Computed values

SnCdCu2S2Se2 (Fmm2); DFT-PBEsol; unit-cell volume: 713.0 Å³; number of atoms in the cell: 32
Ta6HfLi5O12F3 (P-6c2); DFT-r2SCAN; unit-cell volume (54 atoms): 596.2 Å³
Ba(OH)2·H2O (Imm2); r2SCAN+rVV10; unit-cell volume (16 atoms): 164.6 Å³; volume per atom: 10.29 Å³
Ta2V2Si4AsP3 (I4mm); SevenNet-0 (machine-learned potential); unit-cell volume: 349.9 Å³; number of formula units Z: 2
La3Rh2Ir (C2/m); DFT-r2SCAN; unit-cell volume (24 atoms): 596.9 Å³
EuMo6Se8 (R-3); DFT-r2SCAN; unit-cell volume (hexagonal axes): 962.6 Å³; number of formula units Z: 3
Zn3Cd3Se5Te (P3m1); PET-MAD-S 1.6 (machine-learned potential); unit-cell volume: 320.5 Å³; number of atoms in the cell: 12
Nb3Sc6C8 (P-31m); DFT-PBEsol; unit-cell volume (17 atoms): 212.7 Å³
MoGe2 (Fddd); DFT-HSE06; unit-cell volume (24 atoms): 363.2 Å³
hcp Fe; DFT-PBE (remark: doubtful); unit-cell volume (2 atoms): 20.33 Å³; volume per atom: 10.16 Å³
Ba3Zn2P4 (C2/m); DFT-r2SCAN; unit-cell volume (18 atoms): 466.7 Å³
ZrNb5CN5 (P3m1); PET-OMat-S (machine-learned potential); unit-cell volume: 134.4 Å³; number of atoms in the cell: 12
CdAg2SiS2Se2 (C2); DFT-HSE06; unit-cell volume: 385.0 Å³; number of formula units Z: 2
Ga2Zn2CaP4 (R-3m); DFT-r2SCAN; unit-cell volume (hexagonal axes): 543.2 Å³; number of atoms in the cell: 27
Ni2Ga2Al (P-3m1); DFT-r2SCAN; unit-cell volume (Z = 1): 67.50 Å³
BaClF5 (P2_1/m); DFT-r2SCAN; unit-cell volume: 216.2 Å³; number of atoms in the cell: 14